First-principles data

magnesium antimonate (P-31m, trigonal) was studied in GGA-PBEsol, where its conventional cell volume (9 atoms) equals 105.7 Å³. Within SevenNet-l3i5 (machine-learned potential), V3CrO8 (Immm, orthorhombic) is found to have a unit cell volume of 248.5 Å³, a number of atoms in the cell of 24 and a volume per atom of 10.35 Å³.